Computed values

r²SCAN+rVV10 run on La8P3S5 in R-3m finished: unscreened intraband plasma energy = 4.46 eV, minimum unscreened ħω_p over polarizations = 4.40 eV, lowest plasmon excitation energy = 1.75 eV, optical transparency window width ΔE above the plasmon = 0.38 eV, solar absorptivity of the opaque material = 50 %, fraction of daylight transmitted by a 10-nm-thick film = 80 %
r2SCAN run on MoAl5 in P6322 finished: unscreened intraband plasma energy = 3.79 eV, minimum unscreened ħω_p over polarizations = 3.56 eV, lowest plasmon excitation energy = 18.10 eV, solar absorptivity of the opaque material = 46 %, fraction of daylight transmitted by a 10-nm-thick film = 12 %, spectral width of the hyperbolic regime = 0.00 eV
r2SCAN run on Mg4AgIn2 in Cmmm finished: unscreened intraband plasma energy = 6.46 eV, minimum unscreened ħω_p over polarizations = 5.72 eV, lowest plasmon excitation energy = 10.98 eV, plasmonic figure of merit −ε′/ε″ at 633 nm = 0.81, solar absorptivity of the opaque material = 24 %, fraction of daylight transmitted by a 10-nm-thick film = 18 %
r2SCAN run on YMg3Rh8 in R3m finished: unscreened intraband plasma energy = 4.75 eV, minimum unscreened ħω_p over polarizations = 4.59 eV, lowest plasmon excitation energy = 9.41 eV, plasmonic figure of merit −ε′/ε″ at 633 nm = 0.72, solar absorptivity of the opaque material = 29 %, fraction of daylight transmitted by a 10-nm-thick film = 19 %
r2SCAN run on Zr2NbGe in P4/mmm finished: unscreened intraband plasma energy = 3.90 eV, minimum unscreened ħω_p over polarizations = 3.43 eV, lowest plasmon excitation energy = 10.15 eV, solar absorptivity of the opaque material = 42 %, fraction of daylight transmitted by a 10-nm-thick film = 19 %, spectral width of the hyperbolic regime = 0.00 eV
r2SCAN run on ZrPt5Si in P4/mmm finished: unscreened intraband plasma energy = 3.11 eV, minimum unscreened ħω_p over polarizations = 3.05 eV, lowest plasmon excitation energy = 22.02 eV, solar absorptivity of the opaque material = 44 %, fraction of daylight transmitted by a 10-nm-thick film = 13 %, spectral width of the hyperbolic regime = 0.00 eV
r2SCAN run on MgRh4Zn5 in C2/m finished: unscreened intraband plasma energy = 4.60 eV, minimum unscreened ħω_p over polarizations = 4.05 eV, lowest plasmon excitation energy = 13.39 eV, plasmonic figure of merit −ε′/ε″ at 633 nm = 0.18, solar absorptivity of the opaque material = 41 %, fraction of daylight transmitted by a 10-nm-thick film = 24 %
r2SCAN run on ZrPd4Pt in Cmmm finished: unscreened intraband plasma energy = 4.29 eV, minimum unscreened ħω_p over polarizations = 3.90 eV, lowest plasmon excitation energy = 9.04 eV, solar absorptivity of the opaque material = 41 %, fraction of daylight transmitted by a 10-nm-thick film = 15 %, spectral width of the hyperbolic regime = 0.00 eV
r2SCAN run on ScCuGa5 in P4/mmm finished: unscreened intraband plasma energy = 6.33 eV, minimum unscreened ħω_p over polarizations = 5.37 eV, lowest plasmon excitation energy = 14.48 eV, plasmonic figure of merit −ε′/ε″ at 633 nm = 0.26, solar absorptivity of the opaque material = 30 %, fraction of daylight transmitted by a 10-nm-thick film = 13 %
r2SCAN run on Ni2Cu in Immm finished: unscreened intraband plasma energy = 6.40 eV, minimum unscreened ħω_p over polarizations = 6.23 eV, lowest plasmon excitation energy = 4.92 eV, optical transparency window width ΔE above the plasmon = 0.00 eV, plasmonic figure of merit −ε′/ε″ at 633 nm = 0.71, solar absorptivity of the opaque material = 29 %
r2SCAN run on La2RhAu3 in Pmm2 finished: unscreened intraband plasma energy = 3.23 eV, minimum unscreened ħω_p over polarizations = 2.61 eV, lowest plasmon excitation energy = 10.82 eV, solar absorptivity of the opaque material = 45 %, fraction of daylight transmitted by a 10-nm-thick film = 29 %, spectral width of the hyperbolic regime = 0.00 eV
r²SCAN+rVV10 run on Cs2KTe3 in Cmcm finished: unscreened intraband plasma energy = 3.30 eV, minimum unscreened ħω_p over polarizations = 0.10 eV, lowest plasmon excitation energy = 2.37 eV, optical transparency window width ΔE above the plasmon = 0.03 eV, solar absorptivity of the opaque material = 66 %